B1 BaO, excess electron self-trapped as a small polaron by r2SCAN (remark: no self-trapped carrier was found) => trapping energy 0.00 eV
InAl3Sb4 [P-43m], hole self-trapping by r2SCAN+rVV10 (remark: no self-trapped carrier was found) => trapping energy 0.00 eV
InSiP3 [Pnma], hole self-trapping by r2SCAN (remark: no self-trapped carrier was found) => trapping energy 0.00 eV
B1 LiH, excess electron self-trapped as a small polaron by r2SCAN (remark: no self-trapped carrier was found) => trapping energy 0.00 eV
γ-Sn3N4, excess electron self-trapped as a small polaron by r2SCAN (remark: no self-trapped carrier was found) => trapping energy 0.00 eV